Calculated properties

[MACE-MPA-0 (machine-learned potential)] monoclinic Zr3Cu4Al2 (space group C2/m, #12): unit-cell volume = 294.5 Å³, number of formula units Z = 2